Computed values

With r2SCAN, we obtain for cubic CdO2 (Pa-3, No. 205) a unit cell volume of 150.1 Å³ and a number of formula units Z of 4.
Calculations on CaFeO(AsO4) (P212121, No. 19) with r2SCAN+U yield a unit cell volume (32 atoms) of 401.9 Å³.
With PBEsol, we obtain for Zr3TiCo4Ge4 (Pm) a unit cell volume (12 atoms) of 175.8 Å³.
With PBEsol, we obtain for Fr4Zn2Cd2Sb3As (Imm2) a unit cell volume of 893.5 Å³ and a number of atoms in the cell of 24.
With PET-MAD-S 1.6 (machine-learned potential), we obtain for Ga2AlP2Sb (P3m1, No. 156) a unit cell volume (Z = 1) of 138.2 Å³.
With PBEsol, we obtain for Cs3RbCd2Sn2Te8 (P222) a unit cell volume of 595.0 Å³, a number of formula units Z of 1 and a volume per atom of 37.19 Å³.
Calculations on WMoSe2S2 (P1, No. 1) with GFN1-xTB (tight binding) (remark: doubtful: it relaxed to a cell whose proportions differ from the given one's by over 8%) yield a unit cell volume of 216.9 Å³ and a number of formula units Z of 2.
Calculations on CoMg4Zn4 (P-6, No. 174) with r2SCAN yield a unit cell volume (9 atoms) of 146.9 Å³ and a volume per atom of 16.32 Å³.